Nb2SiTe4 in P2_1/c, #14; r2SCAN+rVV10; unit cell volume (28 atoms) 723.5 Å³
V6RuMo in Amm2, #38; DFT-PBEsol; unit cell volume (16 atoms) 210.8 Å³
Re2OsC in P6_3mc, #186; DFT-r2SCAN; unit cell volume (16 atoms) 194.9 Å³
TaAu4 in I4/m, #87; HISS; unit cell volume 171.4 Å³; number of formula units Z 2; volume per atom 17.14 Å³
cubic BaSnO3; DFT (LDA); unit cell volume 68.69 Å³; number of formula units Z 1; volume per atom 13.74 Å³
Pb2TaSnO6 in P4/mmm; DFT (LDA); unit cell volume 132.7 Å³; number of formula units Z 1
chalcopyrite AgInS2 in I-42d; DFT-r2SCAN; unit cell volume (Z = 4) 393.9 Å³
Mn2CrSbS6 in C2/c; r2SCAN+U+rVV10; unit cell volume (80 atoms) 1644 Å³
Pt; MEAM (force field); unit cell volume (4 atoms) 60.12 Å³
Mo2Al in Fm-3m; DFT-PBE; unit cell volume (Z = 4) 212.4 Å³
YVSe4 in I41/amd; DFT-r2SCAN; unit cell volume (24 atoms) 667.1 Å³
Zr2TaGe2 in P4/mbm, #127; DFT-r2SCAN; unit cell volume (10 atoms) 183.7 Å³; volume per atom 18.37 Å³
CdSn2S3 in I4/mmm, #139; MACE-MPA-0 (machine-learned potential); unit cell volume (12 atoms) 293.2 Å³; volume per atom 24.44 Å³
AlBO3 in P2_13, #198; DFT-r2SCAN; unit cell volume (Z = 4) 164.0 Å³
rock-salt HfC in Fm-3m; r2SCAN+rVV10; unit cell volume 99.28 Å³; number of formula units Z 4
Sr2ZrTiO6 in P4mm, #99; DFT-PBE; unit cell volume 134.8 Å³; number of atoms in the cell 10